{"compound": "tetragonal RuPdNi2Si2", "space_group": "P4mm", "method": "HSE06", "computed band gap [eV]": 0.0}
{"compound": "monoclinic CrP2O6", "space_group": "C2/c", "method": "HSE06", "computed band gap [eV]": 3.3}
{"compound": "TaV2 Laves phase", "space_group": "Fd-3m", "system": "(111) biaxial strain, ε = -0.8%", "method": "HISS", "computed band gap [eV]": 0.0, "expt.": "unstrained TaV2 (C-15, Fd-3m): band gap = 0 eV (a metal, no gap)"}
{"compound": "cubic LiBa4Bi3O12", "space_group": "Im-3m", "method": "r2SCAN", "computed band gap [eV]": 1.0}